Simulation summary

r²SCAN+U run on hexagonal CuFeO2, at 600 K finished: phonon frequency below which 50% of the heat is carried = 70 1/cm, phonon frequency below which 90% of the heat is carried = 207 1/cm
r2SCAN run on Sr2Zr3O8 [C2/m], at 600 K finished: phonon frequency below which 50% of the heat is carried = 57 1/cm, phonon frequency below which 90% of the heat is carried = 169 1/cm